Computed values

Within HSE06 with spin–orbit coupling, n-type carriers in Ca₂ZnBi₂ (Cmc2₁) is found to have a Seebeck coefficient S at T = 900 K and doping concentration 1e+18 cm⁻³ of -25 uV/K, a Seebeck coefficient S at T = 900 K and doping concentration 1e+19 cm⁻³ of -34 uV/K, a Seebeck coefficient S at T = 900 K and doping concentration 1e+20 cm⁻³ of -92 uV/K and a Seebeck coefficient S at T = 900 K and doping concentration 1e+21 cm⁻³ of -62 uV/K. Valence-band holes in Cu₂CdSiS₄ (I4̄2m) was studied in r2SCAN with spin–orbit coupling, where its Seebeck coefficient S at T = 900 K and doping concentration 1e+18 cm⁻³ equals 817 uV/K, its Seebeck coefficient S at T = 900 K and doping concentration 1e+19 cm⁻³ equals 622 uV/K, its Seebeck coefficient S at T = 900 K and doping concentration 1e+20 cm⁻³ equals 425 uV/K and its Seebeck coefficient S at T = 900 K and doping concentration 1e+21 cm⁻³ equals 234 uV/K. N-type carriers in ScAlO₃ (R3̄) was studied in r2SCAN with spin–orbit coupling, where its Seebeck coefficient S at T = 900 K and doping concentration 1e+18 cm⁻³ equals -882 uV/K, its Seebeck coefficient S at T = 900 K and doping concentration 1e+19 cm⁻³ equals -683 uV/K, its Seebeck coefficient S at T = 900 K and doping concentration 1e+20 cm⁻³ equals -485 uV/K and its Seebeck coefficient S at T = 900 K and doping concentration 1e+21 cm⁻³ equals -287 uV/K. Within r2SCAN with spin–orbit coupling, valence-band holes in double perovskite Sr₂InSbO₆ is found to have a Seebeck coefficient S at T = 900 K and doping concentration 1e+18 cm⁻³ of 816 uV/K, a Seebeck coefficient S at T = 900 K and doping concentration 1e+19 cm⁻³ of 618 uV/K, a Seebeck coefficient S at T = 900 K and doping concentration 1e+20 cm⁻³ of 420 uV/K and a Seebeck coefficient S at T = 900 K and doping concentration 1e+21 cm⁻³ of 224 uV/K. Within HSE06 with spin–orbit coupling, n-type carriers in TaPtS₅ (Cmcm) is found to have a Seebeck coefficient S at T = 900 K and doping concentration 1e+18 cm⁻³ of 3 uV/K, a Seebeck coefficient S at T = 900 K and doping concentration 1e+19 cm⁻³ of 3 uV/K, a Seebeck coefficient S at T = 900 K and doping concentration 1e+20 cm⁻³ of 3 uV/K and a Seebeck coefficient S at T = 900 K and doping concentration 1e+21 cm⁻³ of -4 uV/K. Within HSE06 with spin–orbit coupling, valence-band holes in Zr₃Sn₂S₈ (C2/m) is found to have a Seebeck coefficient S at T = 900 K and doping concentration 1e+18 cm⁻³ of 603 uV/K, a Seebeck coefficient S at T = 900 K and doping concentration 1e+19 cm⁻³ of 454 uV/K, a Seebeck coefficient S at T = 900 K and doping concentration 1e+20 cm⁻³ of 262 uV/K and a Seebeck coefficient S at T = 900 K and doping concentration 1e+21 cm⁻³ of 102 uV/K. Valence-band holes in La₂Bi₂Ti₃O₁₂ (Fmm2) was studied in r2SCAN with spin–orbit coupling, where its Seebeck coefficient S at T = 900 K and doping concentration 1e+18 cm⁻³ equals 843 uV/K, its Seebeck coefficient S at T = 900 K and doping concentration 1e+19 cm⁻³ equals 645 uV/K, its Seebeck coefficient S at T = 900 K and doping concentration 1e+20 cm⁻³ equals 447 uV/K and its Seebeck coefficient S at T = 900 K and doping concentration 1e+21 cm⁻³ equals 250 uV/K. Within r2SCAN with spin–orbit coupling, electrons in Sr3Al2Ge4 (C2/m) (remark: The undoped crystal's own electrons and holes change the coefficient by 10 μV/K or more up to 10¹⁹ per cm³ at 300 K, up to 10²⁰ at 600 K and up to 10²⁰ at 900 K, and the second set's often at heavier doping and lower temperature too. Those values, of which some even have their sign reversed, hang on the overlap, and on giving electrons and holes the same relaxation time. r2SCAN can close a real gap. HSE06 gives these bands no gap) is found to have a Seebeck coefficient S at T = 900 K and doping concentration 1e+18 cm⁻³ of -17 uV/K, a Seebeck coefficient S at T = 900 K and doping concentration 1e+19 cm⁻³ of -26 uV/K, a Seebeck coefficient S at T = 900 K and doping concentration 1e+20 cm⁻³ of -94 uV/K and a Seebeck coefficient S at T = 900 K and doping concentration 1e+21 cm⁻³ of -107 uV/K. Within HSE06 with spin–orbit coupling, valence-band holes in Mg₄GeSi (P4/mmm) is found to have a Seebeck coefficient S at T = 900 K and doping concentration 1e+18 cm⁻³ of 32 uV/K, a Seebeck coefficient S at T = 900 K and doping concentration 1e+19 cm⁻³ of 265 uV/K, a Seebeck coefficient S at T = 900 K and doping concentration 1e+20 cm⁻³ of 290 uV/K and a Seebeck coefficient S at T = 900 K and doping concentration 1e+21 cm⁻³ of 120 uV/K. Valence-band holes in B20 RuGe (P2₁3) was studied in HSE06 with spin–orbit coupling, where its Seebeck coefficient S at T = 900 K and doping concentration 1e+18 cm⁻³ equals 48 uV/K, its Seebeck coefficient S at T = 900 K and doping concentration 1e+19 cm⁻³ equals 77 uV/K, its Seebeck coefficient S at T = 900 K and doping concentration 1e+20 cm⁻³ equals 251 uV/K and its Seebeck coefficient S at T = 900 K and doping concentration 1e+21 cm⁻³ equals 184 uV/K. N-type carriers in cubic ZrO₂ was studied in r2SCAN with spin–orbit coupling, where its Seebeck coefficient S at T = 900 K and doping concentration 1e+18 cm⁻³ equals -731 uV/K, its Seebeck coefficient S at T = 900 K and doping concentration 1e+19 cm⁻³ equals -533 uV/K, its Seebeck coefficient S at T = 900 K and doping concentration 1e+20 cm⁻³ equals -339 uV/K and its Seebeck coefficient S at T = 900 K and doping concentration 1e+21 cm⁻³ equals -177 uV/K. Valence-band holes in NiP (Pbca) was studied in HSE06 with spin–orbit coupling, where its Seebeck coefficient S at T = 900 K and doping concentration 1e+18 cm⁻³ equals -5 uV/K, its Seebeck coefficient S at T = 900 K and doping concentration 1e+19 cm⁻³ equals -5 uV/K, its Seebeck coefficient S at T = 900 K and doping concentration 1e+20 cm⁻³ equals -4 uV/K and its Seebeck coefficient S at T = 900 K and doping concentration 1e+21 cm⁻³ equals 4 uV/K.